Simulation summary

fluoborite (Mg₃(BO₃)F₃), electron self-trapping by r²SCAN => energy gain of the trapped state over the delocalized state 1.31 eV, level depth from the CBM (E_CBM − E) 4.18 eV, distortion energy E_dist 2.87 eV, hopping barrier 1.15 eV